DFT results

When orthorhombic NbK3O2S2 [Fmm2] is calculated with MACE-MPA-0+D3(BJ) (machine-learned potential) (remark: doubtful: it relaxed to a cell whose proportions differ from the given one's by over 8%), the unit cell volume is 786.1 Å³, the number of atoms in the cell is 32 and the volume per atom is 24.56 Å³.
We ran DFT-r2SCAN on Li3Zn [I4/mmm] and found that its unit cell volume is 130.9 Å³ and its number of formula units Z is 2.
We ran DFT (LDA) on GeSi2N4 [R3m] and found that its volume of the conventional unit cell (hexagonal axes) is 364.8 Å³, its number of formula units Z is 6 and its volume per atom is 8.685 Å³.
When orthorhombic YSb2 [Cmce] is calculated with r2SCAN+rVV10, the volume of the unit cell is 661.7 Å³ and the number of atoms in the cell is 24.
We ran DFT-HSE06 on tetragonal AlAuI4 [I-4] and found that its unit-cell volume is 505.2 Å³, its number of atoms in the cell is 12 and its volume per atom is 42.10 Å³.
When orthorhombic Al5Ru6Nb [Immm] is calculated with DFT-r2SCAN, the volume of the unit cell is 328.8 Å³, the number of atoms in the cell is 24 and the volume per atom is 13.70 Å³.
When LaBiAl2O6 [P42/mcm] is calculated with DFT-PBEsol, the unit cell volume is 214.7 Å³ and the number of atoms in the cell is 20.
We ran DFT (LDA) on tetragonal ordered Rb0.5Na0.5PbCl3 [P4/mmm] and found that its unit cell volume (10 atoms) is 331.5 Å³ and its volume per atom is 33.15 Å³.